Calculated properties

According to LAK, VNbBr6 (No. 162) (remark: another spin order may be lower) has a magnetic moment of 2.01 μB/formula unit.
At the DFT-r2SCAN level, breyite (CaSiO3) (P-1) shows a net moment of 0.00 μB per formula unit.